CuAgZnSnS₄ (I4̄, No. 82)
functional: B3PW91
energy of mixing from Cu2ZnSnS4 and Ag2ZnSnS4 in the I-42m structure: 6.550 meV/atom